DFT results

C23H13NO2 in P21/m; HSE06; calculated E_g^dir: 2.37 eV; calculated SOC-corrected band gap: 2.33 eV